Computed values

Compound, Symmetry, Theory, Result
Be2ZnO3, Cmc21, HSEsol, unit cell volume (Z = 4) 192.5 Å³; volume per atom 8.020 Å³
Na2O8IBr, I-4m2, DFT (r2SCAN), unit cell volume 371.3 Å³; number of formula units Z 2
Ge2ICl3, C2/m, r²SCAN+rVV10, unit cell volume (24 atoms) 719.8 Å³
Hg5S3SeTe, Imm2, DFT (PBEsol), unit cell volume (20 atoms) 558.0 Å³; volume per atom 27.90 Å³
LaPdCdCu, F-43m, SevenNet-0 (machine-learned potential), unit cell volume 339.6 Å³; number of formula units Z 4
AlGaN2, Pmc21, PET-MAD-S 1.6 (machine-learned potential), unit cell volume 87.18 Å³; number of formula units Z 2
Mo15Ta, Pm-3m, DFT (PBEsol), unit cell volume 246.9 Å³; number of formula units Z 1
RuPtAgAl, F-43m, DFT (PBEsol), unit cell volume (16 atoms) 233.3 Å³; volume per atom 14.58 Å³